r2SCAN+rVV10 run on CdSbI (P2_1/m) finished: elastic constant C46 = 0.8 GPa
r²SCAN run on Hf3ZrO8 (P-1) finished: elastic constant C24 = -0.6 GPa, elastic constant C25 = -2.5 GPa, elastic constant C26 = -7.8 GPa, elastic constant C34 = -1.4 GPa, elastic constant C35 = 0.0 GPa, elastic constant C36 = 8.4 GPa
r²SCAN run on PdAlCr4S8 (I-4m2) finished: elastic constant C11 = 164 GPa, elastic constant C12 = 72.1 GPa, elastic constant C13 = 68.8 GPa, elastic constant C33 = 128 GPa, elastic constant C44 = 41.4 GPa, elastic constant C66 = 43.6 GPa
r²SCAN run on Mg3WO6 (P2_1/c) finished: elastic constant C44 = 87.1 GPa, elastic constant C55 = 97.7 GPa, elastic constant C66 = 82.3 GPa, elastic constant C15 = -0.4 GPa, elastic constant C25 = -3.1 GPa, elastic constant C35 = 4.0 GPa
r²SCAN run on FeB-type thorium monosilicide finished: elastic constant C11 = 154 GPa, elastic constant C12 = 89.6 GPa, elastic constant C13 = 71.2 GPa, elastic constant C22 = 120 GPa, elastic constant C23 = 64.8 GPa, elastic constant C33 = 172 GPa
r²SCAN run on La2NiSnN (P2_1/m) finished: elastic constant C11 = 115 GPa, elastic constant C12 = 59.7 GPa, elastic constant C13 = 41.5 GPa, elastic constant C22 = 118 GPa, elastic constant C23 = 69.9 GPa, elastic constant C33 = 119 GPa
r²SCAN run on shannonite (dilead oxycarbonate) finished: elastic constant C11 = 72.7 GPa, elastic constant C12 = 7.9 GPa, elastic constant C13 = 29.8 GPa, elastic constant C22 = 18.3 GPa, elastic constant C23 = 8.6 GPa, elastic constant C33 = 69.3 GPa
r²SCAN run on AgGa14Al (P4/mmm) finished: elastic constant C11 = 75.6 GPa, elastic constant C12 = 53.8 GPa, elastic constant C13 = 58.7 GPa, elastic constant C33 = 69.7 GPa, elastic constant C44 = 5.1 GPa, elastic constant C66 = 8.5 GPa
r²SCAN run on V6CrNi (Cmmm) finished: elastic constant C44 = 101 GPa, elastic constant C55 = 44.7 GPa, elastic constant C66 = 36.8 GPa
r2SCAN+U run on Ca2CoNbO6 (P2_1/c) finished: elastic constant C46 = -0.4 GPa
r2SCAN+rVV10 run on Ca2SnTe3 (P-3m1) finished: elastic constant C11 = 74.9 GPa, elastic constant C12 = 20.9 GPa, elastic constant C13 = 31.2 GPa, elastic constant C33 = 69.0 GPa, elastic constant C44 = 37.7 GPa, elastic constant C14 = 13.7 GPa
r2SCAN+rVV10 run on CH4FMgNa3O7P2 (P2_1/m) finished: elastic constant C11 = 70.6 GPa, elastic constant C12 = 29.1 GPa, elastic constant C13 = 40.6 GPa, elastic constant C22 = 119 GPa, elastic constant C23 = 39.4 GPa, elastic constant C33 = 105 GPa
r2SCAN+rVV10 run on Ag3(CO3)2 (P-1) finished: elastic constant C45 = 10.8 GPa, elastic constant C46 = 1.8 GPa, elastic constant C56 = -0.1 GPa
r²SCAN run on ScHf4N4 (I4/m) finished: elastic constant C11 = 388 GPa, elastic constant C12 = 136 GPa, elastic constant C13 = 118 GPa, elastic constant C33 = 485 GPa, elastic constant C44 = 131 GPa, elastic constant C66 = 141 GPa
r2SCAN+rVV10 run on Y5BiTe5 (C2/m) finished: elastic constant C11 = 102 GPa, elastic constant C12 = 13.4 GPa, elastic constant C13 = 33.4 GPa, elastic constant C22 = 145 GPa, elastic constant C23 = 14.2 GPa, elastic constant C33 = 105 GPa
r²SCAN run on LaZrNi2As2 (P-3m1) finished: elastic constant C11 = 233 GPa, elastic constant C12 = 114 GPa, elastic constant C13 = 82.5 GPa, elastic constant C33 = 166 GPa, elastic constant C44 = 63.9 GPa, elastic constant C14 = 9.3 GPa
r²SCAN run on LaPd6Ga4 (P-6m2) finished: elastic constant C11 = 192 GPa, elastic constant C12 = 114 GPa, elastic constant C13 = 115 GPa, elastic constant C33 = 181 GPa, elastic constant C44 = 50.0 GPa
r2SCAN+U run on Ca2VWO6 (P2_1/c) finished: elastic constant C46 = -2.0 GPa
r²SCAN run on lithium strontium orthosilicate (P3_121) finished: elastic constant C11 = 170 GPa, elastic constant C12 = 53.5 GPa, elastic constant C13 = 55.0 GPa, elastic constant C33 = 202 GPa, elastic constant C44 = 63.5 GPa, elastic constant C14 = 8.4 GPa
r²SCAN run on Ta2NiP (P2_1/m) finished: elastic constant C44 = 170 GPa, elastic constant C55 = 130 GPa, elastic constant C66 = 139 GPa, elastic constant C15 = -11.5 GPa, elastic constant C25 = -7.8 GPa, elastic constant C35 = 33.6 GPa
r²SCAN run on zinc arsenate (C2/c) finished: elastic constant C46 = -10.5 GPa
r²SCAN run on Y4GaTeS2 (P2/m) finished: elastic constant C11 = 128 GPa, elastic constant C12 = 45.9 GPa, elastic constant C13 = 45.3 GPa, elastic constant C22 = 119 GPa, elastic constant C23 = 58.8 GPa, elastic constant C33 = 120 GPa
r²SCAN run on Sr3Ir2O9 (R-3c) finished: elastic constant C11 = 176 GPa, elastic constant C12 = 68.2 GPa, elastic constant C13 = 48.4 GPa, elastic constant C33 = 144 GPa, elastic constant C44 = 2.5 GPa, elastic constant C14 = -1.1 GPa
r²SCAN run on Y3Au4Al2 (Amm2) finished: elastic constant C44 = 33.2 GPa, elastic constant C55 = 54.0 GPa, elastic constant C66 = 58.3 GPa
r²SCAN run on Ca2Pt2Al (C2/c) finished: elastic constant C44 = 31.4 GPa, elastic constant C55 = 42.9 GPa, elastic constant C66 = 48.3 GPa, elastic constant C15 = -13.4 GPa, elastic constant C25 = 2.5 GPa, elastic constant C35 = -11.7 GPa
r²SCAN run on Hf3GaC2 (P6_3/mmc) finished: elastic constant C11 = 371 GPa, elastic constant C12 = 83.0 GPa, elastic constant C13 = 81.8 GPa, elastic constant C33 = 298 GPa, elastic constant C44 = 122 GPa
r²SCAN run on Hf2BC (Cmcm) finished: elastic constant C11 = 434 GPa, elastic constant C12 = 137 GPa, elastic constant C13 = 97.9 GPa, elastic constant C22 = 391 GPa, elastic constant C23 = 104 GPa, elastic constant C33 = 463 GPa
r²SCAN run on Ca2Bi2O5 (P-1) finished: elastic constant C44 = 33.2 GPa, elastic constant C55 = 32.5 GPa, elastic constant C66 = 20.3 GPa, elastic constant C14 = -4.5 GPa, elastic constant C15 = 0.5 GPa, elastic constant C16 = 5.9 GPa
r²SCAN run on Sc5Ru4Rh (P4/mmm) finished: elastic constant C11 = 270 GPa, elastic constant C12 = 93.6 GPa, elastic constant C13 = 92.3 GPa, elastic constant C33 = 269 GPa, elastic constant C44 = 46.3 GPa, elastic constant C66 = 46.1 GPa
r²SCAN run on BiFeOTe2 (P1) finished: elastic constant C44 = 22.4 GPa, elastic constant C55 = 16.3 GPa, elastic constant C66 = 17.0 GPa, elastic constant C14 = -4.7 GPa, elastic constant C15 = -0.1 GPa, elastic constant C16 = -16.0 GPa
r²SCAN run on La5Au (P4/mmm) finished: elastic constant C11 = 63.0 GPa, elastic constant C12 = 13.7 GPa, elastic constant C13 = 24.5 GPa, elastic constant C33 = 48.7 GPa, elastic constant C44 = 26.0 GPa, elastic constant C66 = 7.7 GPa
r²SCAN run on MgZr(PO4)2·4H2O (P-1) finished: elastic constant C44 = 21.9 GPa, elastic constant C55 = 31.3 GPa, elastic constant C66 = 35.1 GPa, elastic constant C14 = 4.7 GPa, elastic constant C15 = -1.6 GPa, elastic constant C16 = 1.4 GPa